{"formula": "La6Mg23As", "sg": "Fm-3m", "xc": "DFT-r2SCAN", "As 4p orbital occupancy per atom": 3.7, "centre of gravity of the occupied As 4p states with respect to the Fermi energy [eV]": -2.55}
{"formula": "RbKNbF6", "sg": "P-31c", "xc": "DFT-r2SCAN", "F 2p orbital occupancy per atom": 5.6, "occupied F 2p band centre relative to the VBM [eV]": -6.39}